[r²SCAN] ZrTaN (P3m1): bulk modulus = 230 GPa